DFT results

Hf3CoAl3Ge2 (P-62m) by r2SCAN => absolute value of the spin moment μ_S at the Co site (SOC included) 0.88 μB, total spin magnetic moment with spin-orbit coupling 1.24 μB per formula unit
triclinic NiNb2O6 (No. 2) by r²SCAN+U => hull distance 79 meV atom⁻¹, density 5.06 g/cc
tetragonal MgZnSe2 (No. 122), neutral Zn monovacancy, zinc-rich environment by r²SCAN+rVV10 => defect formation energy without geometry optimisation 4.33 eV, net magnetic moment change Δμ 2 μB
cubic Mg7Sn (No. 225), +3% biaxial (001) strain at constant perpendicular cell length by HSE06 => electronic density of states near the Fermi level (within about 0.2 eV) 0.311 states/eV per atom
Ru3CuAl4 (Pmmm) by r2SCAN => density 7.485 g/cc, mean NN distance 2.519 Å, cell parameter a 3.056 Å, lattice parameter b 4.131 Å, length of lattice vector c 8.341 Å, mean distance d_avg of the 14 nearest atoms from the Ru site 2.752 Å
θ-MnN (I4/mmm), +0.8% biaxial strain in the (001) plane by r2SCAN => magnetization M 0.00 Bohr magnetons per atom
monoclinic C6H6NBr (No. 11) by r²SCAN+rVV10 => second-order elastic constant C44 2.3 GPa, second-order elastic constant C55 4.9 GPa, second-order elastic constant C66 1.5 GPa, second-order elastic constant C15 1.3 GPa, second-order elastic constant C25 -2.4 GPa, second-order elastic constant C35 4.4 GPa
tetragonal AlInP2(100) [zincblende (110)]/cubic GaP(110) heterointerface by HSE06 (remark: not checked against measurements) => valence band step from GaP to AlInP2 0.00 eV, conduction band step from GaP to AlInP2 -0.03 eV
rhombohedral CeInGa2I6 (No. 146) by r²SCAN+U => Ce magnetic moment 1.03 μB
monoclinic Rb2Te5 (No. 12), (110) surface plane, 13.5 Å thick film by r2SCAN => surface ionization potential 3.80 eV
ZnGa2S4 (P-42m), interstitial S by r²SCAN with HSE06 band edges => ZPL (e⁻ capture at q = +1) 2.42 eV, Franck-Condon shift d_FC for capture of an electron by a center of charge +1 0.33 eV, ⟨ħω⟩ (e⁻ capture, initial q = +1) 45 meV, lower bound to the Huang-Rhys S factor for electron capture at a centre in charge state +1 7.4, classical barrier for electron capture by multiphonon emission at a center of charge +1 3.24 eV, PL peak position for radiative electron capture by the +1 charge state 2.08 eV
CsK2Ag3Bi2 (R-3m) by r²SCAN+rVV10 => band gap pressure coefficient -88.5 meV/GPa, theoretical derivative of the band gap with respect to ln V 1.89 eV, theoretical derivative of the smallest direct gap with respect to ln V 2.67 eV, bulk modulus −V(∂P/∂V) 21.4 GPa
C7H8O (P21) by r²SCAN + SOC => hole-band spin splitting 0.00 meV, conduction band spin-splitting energy 0.00 meV
orthorhombic Sb3AsS6 (No. 36) by r²SCAN+rVV10 => hull distance 102 meV atom⁻¹, cohesive energy 3.17 eV/atom, density 3.89 g/cc, formation energy with SOC -0.174 eV/atom
tetragonal Mg3AgIn2 (No. 123) by r2SCAN => bare intraband plasma frequency ħω_p 8.24 eV, minimum unscreened ħω_p over polarizations 7.79 eV, lowest bulk plasmon energy 10.87 eV, plasmonic quality factor −ε_1/ε_2 at 633 nm 1.7, opaque-surface solar absorptance α_sol 14 %, luminous transmittance of a 10 nm thick film 20 %
tetragonal Pd4Cu3Al (No. 139) by r2SCAN => C_abs/V of a small sphere in water (400–700 nm) 21 μm²/μm³, C_abs/V of a small sphere in water (700–1350 nm) 4.6 μm²/μm³